First-principles data

BeZn₂ (I4/mmm) was studied in HSE06 (remark: doubtful), where its mean Fermi velocity equals 12.21 10⁵ m/s.

Nb₂CrMn (Fm-3m) (on the lattice of Nb2CrRu) was studied in r²SCAN-L (remark: doubtful), where its mean Fermi velocity equals 4.442 10⁵ m/s.

Within PBEsol, ScZrCoZn (P4mm) (+4.5% shear strain between [001] and [100]) is found to have a mean Fermi velocity of 2.514 10⁵ m/s, a spin polarisation near the Fermi level of -6.71 %, an energy relative to the unstrained cell of 5.170 meV/atom and a shear stress of 2.129 GPa.

Within LDA, 4H-Cu (remark: doubtful) is found to have a mean Fermi velocity of 9.823 10⁵ m/s.

Within WC, Bi2AsN (P4/mmm) (remark: doubtful) is found to have a mean Fermi velocity of 5.070 10⁵ m/s.